Calculated properties

Q: What does the RPA on the bulk modulus (on r²SCAN's orbitals) give for Ni1 Y1 Zn4 (#194)?
A: The bulk modulus by the RPA is 99 GPa.

Q: What does the RPA on the bulk modulus (on r²SCAN's orbitals) give for CaZn2 (Imma)?
A: The bulk modulus by the RPA is 47 GPa.

Task: estimate the the RPA on the bulk modulus (on r²SCAN's orbitals) result for Cd4 Hg1 S5 (#82).
Answer: bulk modulus by the RPA 67.4 GPa